DFT results

Q: What does DFT-r2SCAN give for the Hf-Zr-Al compound HfZr3Al8 [R3m, no. 160]?
A: The electronic density of states N(EF) with SO coupling is 0.20 per eV per atom and the cohesive energy with SOC is 4.87 eV per atom.

Task: estimate the r2SCAN+rVV10 result for Sr2Sn2N (strontium tin nitride) [P21/m, no. 11].
Answer: electronic density of states N(EF) with SO coupling 0.30 per eV per atom

Task: estimate the DFT-r2SCAN result for Au2Ga3 [P-3m1].
Answer: electronic density of states N(EF) with SO coupling 0.33 per eV per atom

Q: What does DFT-r2SCAN give for LaPt2Al3 [C2/m]?
A: The electronic density of states N(EF) with SO coupling is 0.43 per eV per atom and the cohesive energy with SOC is 5.25 eV per atom.

Task: estimate the DFT-r2SCAN result for Nd2Ir3Ge5 [Ibam].
Answer: electronic density of states N(EF) with SO coupling 0.31 per eV per atom

Task: estimate the r2SCAN+rVV10 result for Ag2Cl8PbSb [P2/m, no. 10].
Answer: electronic density of states N(EF) with SO coupling 0.25 per eV per atom

Task: estimate the DFT-r2SCAN result for the Zr-Mn-Ir compound Zr6MnIr5 [Cmmm, no. 65].
Answer: electronic density of states N(EF) with SO coupling 0.76 per eV per atom and cohesive energy with SOC 6.46 eV per atom

Task: estimate the DFT-r2SCAN result for the Y-Co-Sn compound YCoSn [C2/m, no. 12].
Answer: electronic density of states N(EF) with SO coupling 0.54 per eV per atom